Simulation summary

DFT-r2SCAN predicts that monoclinic CoTl2I4 (P2_1) has a unit cell volume (Z = 2) of 569.8 Å³.

HSEsol gives ζ-Zn13Mn (remark: doubtful) a cell volume V of 406.4 Å³ and a number of formula units Z of 2.

DFT-PBEsol predicts that monoclinic Ge6STe5 (C2/m) has a unit-cell volume of 589.1 Å³, a number of atoms in the cell of 24 and a volume per atom of 24.55 Å³.

DFT-PBE predicts that GeSi4C5 (R3m) has a unit-cell volume (hexagonal axes, 30 atoms) of 324.8 Å³.